Computed values

* Sc5SiSn3(10-11) surface (space group No. 193), terminated by half a plane of Sc2Si, with Sn beneath: DFT-r2SCAN directionally averaged tensile surface stress 0.9 N/m
* amorphous Si56Al36Mg8 oxide: r²SCAN+rVV10 (remark: a learned potential made the glass) gravimetric density 2.580 g/cm3, Young modulus 90.019 GPa, average cation coordination number 4.189, mean bond distance 1.727 Å, energy of formation from the elements -3.024 eV atom⁻¹
* AgMgO4V (space group No. 62), F-for-O substitution (F_O), 4c position, (x, y, z) = (0.38, 0.25, 0.71): r²SCAN with HSE06 band edges (remark: further charges may be stable) unpaired electron count at charge +1 0.00, unpaired electron count at charge 0 1
* protoenstatite (MgO3Si), for T = 300 K: DFT-r2SCAN κL,a 3.1 W m-1 K-1, lattice thermal conductivity along [010] 3.7 W m-1 K-1, lattice thermal conductivity along the c axis 8.4 W m-1 K-1 [lab value: MgO3Si (enstatite, Pbca): thermal conductivity 4.5 W/(m K) (298 K, average of literature measurements, mostly 20-35 C), thermal conductivity 4.47 W/(m K) (293 K)]